Calculated properties

## MoFeB2 (molybdenum iron boride) [Amm2]
r2SCAN results
single-crystal elastic constant C44: 176 GPa
single-crystal elastic constant C55: 183 GPa
single-crystal elastic constant C66: 218 GPa

## CrRh2Te4 [C2/m]
r2SCAN results
single-crystal elastic constant C11: 95.7 GPa
single-crystal elastic constant C12: 39.6 GPa
single-crystal elastic constant C13: 34.9 GPa
single-crystal elastic constant C22: 134 GPa
single-crystal elastic constant C23: 60.2 GPa
single-crystal elastic constant C33: 115 GPa

## Sr4CrTa3O12 (strontium chromium tantalum oxide) [Im-3m]
r2SCAN+U results
single-crystal elastic constant C11: 365 GPa
single-crystal elastic constant C12: 102 GPa
single-crystal elastic constant C44: 81.4 GPa

## intermetallic LaScZnAl [F-43m]
r2SCAN results
single-crystal elastic constant C11: 89.4 GPa
single-crystal elastic constant C12: 48.0 GPa
single-crystal elastic constant C44: 58.4 GPa

## La2Rh3AlSi4 [P-4m2]
r2SCAN results
single-crystal elastic constant C11: 201 GPa
single-crystal elastic constant C12: 91.8 GPa
single-crystal elastic constant C13: 110 GPa
single-crystal elastic constant C33: 204 GPa
single-crystal elastic constant C44: 67.2 GPa
single-crystal elastic constant C66: 26.2 GPa

## rock-salt GeS [Fm-3m]
r2SCAN results
single-crystal elastic constant C11: 185 GPa
single-crystal elastic constant C12: 9.6 GPa
single-crystal elastic constant C44: 38.6 GPa

## CuAu7Al2 [I4/mmm]
r2SCAN results
single-crystal elastic constant C11: 158 GPa
single-crystal elastic constant C12: 103 GPa
single-crystal elastic constant C13: 126 GPa
single-crystal elastic constant C33: 136 GPa
single-crystal elastic constant C44: 43.2 GPa
single-crystal elastic constant C66: 8.8 GPa

## BaPd4Si4 (barium palladium silicide) [I4/m]
r2SCAN results
single-crystal elastic constant C11: 169 GPa
single-crystal elastic constant C12: 99.1 GPa
single-crystal elastic constant C13: 60.8 GPa
single-crystal elastic constant C33: 263 GPa
single-crystal elastic constant C44: 26.2 GPa
single-crystal elastic constant C66: 55.3 GPa